Simulation summary

We ran r²SCAN+rVV10+SOC on TaAl (#11) and found that its volume of the unit cell is 65.80 Å³ and its number of formula units Z is 2. When LiMn3F7 (#15) is calculated with PBE+U, the conventional cell volume is 590.9 Å³ and the number of atoms in the cell is 44. When ordered Si1.5Ge0.5C3 (#8) is calculated with GFN1-xTB (tight binding), the unit cell volume is 207.6 Å³ and the number of atoms in the cell is 20. When Mg2GeCo3O6 (#156) is calculated with PBE, the volume of the conventional unit cell is 121.7 Å³, the number of atoms in the cell is 12 and the volume per atom is 10.14 Å³. When CsAgZrSeS2 (#11) is calculated with r²SCAN+rVV10, the conventional cell volume (12 atoms) is 316.9 Å³ and the volume per atom is 26.41 Å³. We ran r²SCAN+SOC on Li3Cl2At (#44) and found that its cell volume V is 300.1 Å³ and its number of atoms in the cell is 12. When Ca2Mg2Au4AlGa (C222) is calculated with HSEsol, the cell volume is 417.2 Å³ and the number of atoms in the cell is 20. We ran PBE on ordered Ba0.25Sr0.25Ca0.5TiO3 (#139) and found that its unit cell volume (40 atoms) is 486.0 Å³. When Co2ZnSi (#225) is calculated with r2SCAN, the conventional cell volume (16 atoms) is 173.1 Å³. We ran PET-OMat-S (machine-learned potential) on IrNiSn4 (P4/mmm) and found that its unit cell volume is 128.7 Å³ and its number of atoms in the cell is 6. We ran PET-OMat-S (machine-learned potential) on Pd2AuSn4 (#12) and found that its volume of the conventional unit cell is 318.8 Å³ and its number of formula units Z is 2. We ran rVV10 on AlB3N4 (#44) and found that its unit cell volume (Z = 2) is 164.8 Å³. When Ru3Si (#123) is calculated with r2SCAN, the unit cell volume (4 atoms) is 51.96 Å³. We ran PBEsol on Zr2Si3C5 (#119) and found that its volume of the conventional unit cell is 249.7 Å³ and its number of atoms in the cell is 20. We ran PBE on magnesium monosulfide (MgS) (#216) and found that its volume of the conventional unit cell is 189.0 Å³, its number of atoms in the cell is 8 and its volume per atom is 23.62 Å³. We ran CHGNet 0.3.0 (machine-learned potential) on HfMoO5 (#6) and found that its unit cell volume is 99.09 Å³ and its number of atoms in the cell is 7.